Calculated properties

Within r²SCAN, YThSi2 in Pmma is found to have a magnetic moment per formula unit of 0.00 μB.
Within HSE06, Cu12Si5O16 in No. 197 is found to have a magnetic moment per formula unit of 0.00 μB.
Within PBE, LuSc3Mn4Si4 in No. 6 is found to have a magnetic moment per formula unit of 0.08 μB.
MnGaGe in No. 129 was studied in SOGGA (remark: other calculations of this phase find no net moment), where its magnetic moment per formula unit equals 1.66 μB.
Within PBE, Rb2MnF6 in No. 164 is found to have a magnetic moment per formula unit of 0.00 μB.
Within r²SCAN, CoMnS4 in No. 14 is found to have a magnetic moment per formula unit of 2.15 μB.
Within r²SCAN, MnZn7Ge4O16 in No. 2 (remark: another spin order may be lower) is found to have a magnetic moment per formula unit of 4.98 μB.
Within r²SCAN, PaTiAs in No. 129 (remark: the magnetic order is undecided) is found to have a magnetic moment per formula unit of 1.21 μB.
Within PBE+D2, Fe2Co3Cu3 in No. 99 (remark: another spin order may be lower) is found to have a magnetic moment per formula unit of 10.34 μB.
Na2Zn2Ti2O7 in No. 1 was studied in r2SCAN+U, where its magnetic moment per formula unit equals 0.00 μB.
Within WC, FeB2 in P6/mmm is found to have a magnetic moment per formula unit of 0.64 μB.
Within BLYP, LaCrSi in No. 129 (remark: another spin order may be lower) is found to have a magnetic moment per formula unit of 2.44 μB.